When the Sc-Pd-Ag compound Sc4Pd3Ag (space group P4/mmm) is calculated with r2SCAN, the Sc 3d contribution to N(EF) in states per eV per Sc atom is 0.70, the Pd 4d contribution to N(EF) in states per eV per Pd atom is 0.17 and the Ag 4d contribution to N(EF) in states per eV per Ag atom is 0.058. When the Ba-Rh-Zn-Ga compound BaRhZnGa2 (space group P4/mmm) is calculated with r2SCAN, the Ba 5d contribution to N(EF) in states per eV per Ba atom is 1.40, the Rh 4d contribution to N(EF) in states per eV per Rh atom is 0.67, the Zn 3d contribution to N(EF) in states per eV per Zn atom is 0.011, the Ga 4s contribution to N(EF) in states per eV per Ga atom is 0.027 and the Ga 4p contribution to N(EF) in states per eV per Ga atom is 0.45. When the La-Co-Zn compound LaCo5Zn7 (space group Imm2) is calculated with r2SCAN, the La 5d contribution to N(EF) in states per eV per La atom is 0.96, the La 4f contribution to N(EF) in states per eV per La atom is 0.072, the Co 3d contribution to N(EF) in states per eV per Co atom is 0.53 and the Zn 3d contribution to N(EF) in states per eV per Zn atom is 0.011. We ran r2SCAN on titanium niobium silicide (Ti2NbSi) (space group P4/mmm) and found that its Ti 3d contribution to N(EF) in states per eV per Ti atom is 0.77, its Nb 4d contribution to N(EF) in states per eV per Nb atom is 0.71 and its Si 3p contribution to N(EF) in states per eV per Si atom is 0.12. When Pt6CuSn (space group P4/mmm) is calculated with r2SCAN, the Pt 5d contribution to N(EF) in states per eV per Pt atom is 0.99, the Cu 3d contribution to N(EF) in states per eV per Cu atom is 0.51, the Sn 5s contribution to N(EF) in states per eV per Sn atom is 0.25 and the Sn 5p contribution to N(EF) in states per eV per Sn atom is 0.16. When ScHf4Fe5 (space group P4/mmm) is calculated with r2SCAN, the Sc 3d contribution to N(EF) in states per eV per Sc atom is 0.13, the Hf 5d contribution to N(EF) in states per eV per Hf atom is 0.091 and the Fe 3d contribution to N(EF) in states per eV per Fe atom is 0.20. We ran r2SCAN on the Zr-Zn-In compound ZrZnIn (space group C2/m) and found that its Zr 4d contribution to N(EF) in states per eV per Zr atom is 1.12, its Zn 3d contribution to N(EF) in states per eV per Zn atom is 0.018, its In 5s contribution to N(EF) in states per eV per In atom is 0.027 and its In 5p contribution to N(EF) in states per eV per In atom is 0.21. When cobalt platinum ruthenium oxide (CoPtRuO6) (space group P-31c) is calculated with r²SCAN+U, the Co 3d contribution to N(EF) in states per eV per Co atom is 0.31, the Pt 5d contribution to N(EF) in states per eV per Pt atom is 0.76, the Ru 4d contribution to N(EF) in states per eV per Ru atom is 0.57 and the O 2p contribution to N(EF) in states per eV per O atom is 0.44.